Computed values

[DFT (r2SCAN)] WSb2O6 in P-1: C44 = 32.8 GPa, C55 = 32.7 GPa, C66 = 45.1 GPa, C14 = 0.0 GPa, C15 = 3.5 GPa, C16 = 15.2 GPa
[PET-OMAD-S (machine-learned potential)] Pb3CdTe4 (lead cadmium telluride) in Pmmm, +2% biaxial strain in the (001) plane, other dimensions held: minimum optical phonon frequency ω_min at the Γ point (imaginary modes negative) = -45.13 1/cm
[PET-MAD-S 1.6 (machine-learned potential)] intermetallic Ba3LiMg4 in P4/mmm: bulk modulus B = 15 GPa
[DFT (r2SCAN)] MgCrPuO6 in P21/c: formation energy relative to the convex hull = 191 meV/atom, cohesive energy Ec = 5.35 eV atom⁻¹, calculated density = 6.45 g/cc, formation enthalpy with spin-orbit coupling = -2.550 eV atom⁻¹
[r2SCAN+rVV10] In2GaAlP4 (indium gallium aluminum phosphide) in P3m1, at 2 GPa: volume per atom = 22 Å3/atom
[hybrid DFT (HSE06)] BN in F-43m, Mg on B's site next to a vacancy of B (remark: Mg_B–v_B(-4) may not be converged; Mg_B–v_B can rearrange into a lower defect): net spin magnetic moment ms at defect charge -4 = 0 Bohr magnetons
[DFT (PBEsol)] intermetallic FeCu2 in Fmmm, -0.75% biaxial strain in the (001) plane (remark: not the ground state): electronic DOS in a window of about ±0.4 eV centered on the Fermi energy = 1.263 states/eV per atom, maximum atom-resolved spin moment = 2.004 Bohr magnetons, total energy per atom referenced to zero strain = 0.557 meV/atom, avg. in-plane stress (+ = tension) = -1.157 GPa
[DFT (r2SCAN)] Fe3C-type Pt3Si, at 300 K: wavenumber below which vibrational modes carry 50% of the heat current = 46 1/cm, wavenumber below which vibrational modes carry 90% of the heat current = 125 1/cm
[DFT (r2SCAN)] KAsF6 in R-3m, (11-20) facet, top layer 2 F, then KAsF2: outward relaxation of surface F atoms relative to the slab center = 0.05 Å
[DFT (r2SCAN)] Ti6CuP2 (titanium copper phosphide) in P-62m: zz component of the Cu electric-field-gradient tensor in its principal axis system = 2.85 ×10²¹ V/m², (Vxx − Vyy)/Vzz at the Cu site = 0.00, absolute value of the nuclear quadrupole coupling constant of copper = 15.1 MHz, highest NQR transition frequency for Cu = 7.57 MHz, zz component of the P electric-field-gradient tensor in its principal axis system = 1.17 ×10²¹ V/m², (Vxx − Vyy)/Vzz at the P site = 0.00
[DFT (r2SCAN)] intermetallic Mg2Cu in Fddd: phonon cut-off frequency ν_max = 282 1/cm, DOS-weighted average phonon frequency ωav = 184 1/cm, equivalent Debye temperature for the first phonon frequency moment = 353 K, widest phononic band gap = 0 1/cm, phonon zero-point energy EZP = 34.2 meV/atom, specific heat capacity at constant volume cV (T = 298 K) = 0.621 kJ/(kg K)
[DFT (r2SCAN)] LaYRh2B2N2 in P4mm: average Bader volume of La = 18.4 Å3, average Bader volume of Y = 14.3 Å3, average Bader volume of Rh = 16.1 Å3, average Bader volume of B = 5.5 Å3, average Bader volume of N = 15.6 Å3
[r2SCAN + spin-orbit coupling] Nb3B2 (niobium boride) in P4/mbm, hole transport (remark: The undoped crystal's own electrons and holes change the coefficient by 10 μV/K or more up to 10²¹ per cm³ at 300 K, up to 10²¹ at 600 K and up to 10²¹ at 900 K, and the second set's often at heavier doping and lower temperature too. Those values hang on the overlap, and on giving electrons and holes the same relaxation time. r2SCAN can close a real gap): Seebeck coefficient S at T = 900 K and doping concentration 1e+18 cm⁻³ = 11 uV/K, Seebeck coefficient S at T = 900 K and doping concentration 1e+19 cm⁻³ = 11 uV/K, Seebeck coefficient S at T = 900 K and doping concentration 1e+20 cm⁻³ = 11 uV/K, Seebeck coefficient S at T = 900 K and doping concentration 1e+21 cm⁻³ = 10 uV/K
[hybrid DFT (HSE06)] Mn2GaSi (manganese gallium silicide) in Immm: theoretical band gap = 0.0 eV
[DFT (r2SCAN)] intermetallic Cr2Ni9Pd in P4/mmm: Pd local moment = 0.28 Bohr magnetons
[DFT (r2SCAN)] YGe (yttrium germanide) in Pnma, (001) facet, top layer Y, then Ge: E_vac − EF = 3.2 eV
[r2SCAN+rVV10 with HSE06 band edges] BaYAgSe3 (barium yttrium silver selenide) in Cmcm, Zr_{Y} (remark: further charges may be stable): no-phonon line energy for hole trapping by the defect in charge state 0 = 1.42 eV, structural relaxation energy after a defect of charge 0 captures a hole = 0.33 eV, mean phonon energy Eph for capture of a hole by the 0 charge state = 18 meV, Huang–Rhys factor (lower bound) for hole capture in the 0 charge state = 18.0, classical energy barrier for hole capture by multiphonon emission at charge 0 = 0.88 eV, photoluminescence peak energy for radiative recombination of a valence-band hole with the defect in charge state 0 = 1.08 eV
[r2SCAN with HSE06 band edges] olivine-type Mg2SiS4, samarium on the magnesium site, 4c position, (x, y, z) = (0.23, 0.25, 0.49) (remark: 4f levels left out): ε(0/+) − Ev = 3.11 eV, Ec − ε(0/+) = 0.92 eV
[HSE06+D3] C5H5NO3S in P21/c, at 3 GPa: first-shell O bond distance (max.) = 1.451 Å, relative change in volume ΔV/V0 = -10.59 %
[DFT (r2SCAN)] intermetallic Co19Ir5 in P-6m2: calculated density = 12.40 g/cc, cohesive energy Ec = 5.21 eV atom⁻¹, DOS at the Fermi level = 0.77 per eV per atom
[r2SCAN+rVV10] In4Sb3Se in I-42m, Sb-121 Mossbauer data: average isomer shift relative to InSb = -0.12 mm/s
[DFT (r2SCAN)] Ni4InSn6 in I-42m: absolute value of the nuclear quadrupole coupling constant of indium = 77.6 MHz, highest NQR transition frequency for In = 12.9 MHz
[r2SCAN+U] Li4Fe2SiO7 in P-1: me* (DOS) = 9.7 m_e, Nc at room temperature = 7.5e+20 per cm³, splitting between the lowest CB and the next like-spin CB = 0.08 eV, hole effective mass = 2.4 m_e, valence band DOS mass = 3.4 m_e, 300 K effective density of valence-band states NV = 1.6e+20 per cm³
[r2SCAN+D3(BJ)] C2H8FN4O4P in Cc, -1.5% uniaxial strain along [001] (remark: doubtful): electron band mass = 3.36 m_e